DFT results

When the F–Mg complex (F_i–Mg_Si) in quartz (silicon(IV) oxide) in #154 is calculated with hybrid DFT (HSE06) (remark: Mg_Si–F_i(+2) can rearrange into a lower defect; the host may rearrange around Mg_Si–F_i(+2); Mg_Si–F_i can rearrange into a lower defect; the host may rearrange around Mg_Si(+1); a lower state of Mg_Si(+1) may be missing; F_i(+1) can rearrange into a lower defect; F_i can rearrange into a lower defect), the binding energy (positive if they attract) (Mg_Si(+1) + F_i(+1) → Mg_Si–F_i(+2)) is 1.22 eV.
We ran hybrid DFT (HSE06) on the vacancy–B complex (V_Si–B_C) in 4H-carborundum in #186 (remark: B_C–v_Si(-1) can rearrange into a lower defect; B_C–v_Si can rearrange into a lower defect; v_Si can rearrange into a lower defect) and found that its binding energy (positive if they attract) (B_C(-1) + v_Si(0) → B_C–v_Si(-1)) is 1.44 eV.
We ran hybrid DFT (HSE06) on Li on Zn's site next to a vacancy of In in InGaZnO4 in P2/m (an ordered alloy) (remark: Li_Zn–v_In(0) can rearrange into a lower defect; the host may rearrange around Li_Zn–v_In(0); Li_Zn–v_In can rearrange into a lower defect; the host may rearrange around v_In(0)) and found that its binding energy (positive if they attract) (Li_Zn(0) + v_In(0) → Li_Zn–v_In(0)) is 0.92 eV.
We ran hybrid DFT (HSE06) on Zn on In's site next to Zn on In's site in bixbyite In2O3 in Ia-3 and found that its binding energy (positive if they attract) (Zn_In(0) + Zn_In(0) → Zn_In–Zn_In(0)) is 1.45 eV and its binding energy (positive if they attract) (Zn_In(-1) + Zn_In(-1) → Zn_In–Zn_In(-2)) is -0.34 eV.
When La on Hf's site next to Zr on Hf's site in monoclinic HfO2 in P21/c is calculated with hybrid DFT (HSE06), the binding energy (positive if they attract) (La_Hf(0) + Zr_Hf(0) → La_Hf–Zr_Hf(0)) is 0.02 eV and the binding energy (positive if they attract) (La_Hf(-1) + Zr_Hf(0) → La_Hf–Zr_Hf(-1)) is 0.02 eV.
We ran PBE0 on the Sr–F complex (Sr_Zr–F_O) in m-zirconium(IV) oxide (remark: the host may rearrange around F_O–Sr_Zr(+1); the host may rearrange around Sr_Zr(0)) and found that its binding energy (positive if they attract) (F_O(+1) + Sr_Zr(0) → F_O–Sr_Zr(+1)) is 0.50 eV.
When the Y–Mg complex (Y_Zr–Mg_Hf) in ordered Hf0.5Zr0.5O2 in #7 (chemically ordered alloy) is calculated with hybrid DFT (HSE06) (remark: the host may rearrange around Mg_Hf–Y_Zr(0); the host may rearrange around Mg_Hf(+1); a lower state of Mg_Hf(+1) may be missing), the binding energy (positive if they attract) (Mg_Hf(+1) + Y_Zr(-1) → Mg_Hf–Y_Zr(0)) is 0.74 eV.
When the H–N complex (H_i–N_B) in hexagonal boron nitride is calculated with PBE0 (remark: the host may rearrange around N_B–H_i(-1)), the binding energy (positive if they attract) (N_B(0) + H_i(-1) → N_B–H_i(-1)) is 1.14 eV.
When the H–S complex (H_i–S_As) in zinc-blende gallium monoarsenide is calculated with hybrid DFT (HSE06), the binding energy (positive if they attract) (S_As(+1) + H_i(+1) → S_As–H_i(+2)) is -0.36 eV and the binding energy (positive if they attract) (S_As(+1) + H_i(-1) → S_As–H_i(0)) is 0.83 eV.
We ran hybrid DFT (HSE06) on F on O's site next to a vacancy of O in wurtzite ZnO in P63mc and found that its binding energy (positive if they attract) (Fermi level at the valence band's top) is -0.82 eV, its binding energy (positive if they attract) (Fermi level at mid-gap) is -0.67 eV, its binding energy (positive if they attract) (Fermi level at the conduction band's bottom) is 0.06 eV and its binding energy (positive if they attract) (between neutral defects) is 0.06 eV.
We ran PBE0 on the Mg–Cl complex (Mg_Al–Cl_O) in α-aluminum(III) oxide and found that its binding energy (positive if they attract) (Cl_O(+1) + Mg_Al(+1) → Cl_O–Mg_Al(+2)) is 1.01 eV and its binding energy (positive if they attract) (Cl_O(+1) + Mg_Al(-1) → Cl_O–Mg_Al(0)) is 0.78 eV.
We ran hybrid DFT (HSE06) on the Mn–F complex (Mn_Ga–F_N) in wurtzite gallium mononitride and found that its binding energy (positive if they attract) (F_N(+2) + Mn_Ga(0) → F_N–Mn_Ga(+2)) is 0.55 eV, its binding energy (positive if they attract) (F_N(+2) + Mn_Ga(-1) → F_N–Mn_Ga(+1)) is 1.45 eV and its binding energy (positive if they attract) (F_N(0) + Mn_Ga(-1) → F_N–Mn_Ga(-1)) is 0.69 eV.
We ran hybrid DFT (HSE06) on the O–S complex (O_i–S_O) in β-gallium sesquioxide in #12 (remark: S_O–O_i(+2) has rearranged away from the named sites) and found that its binding energy (positive if they attract) (S_O(+2) + O_i(0) → S_O–O_i(+2)) is 2.78 eV.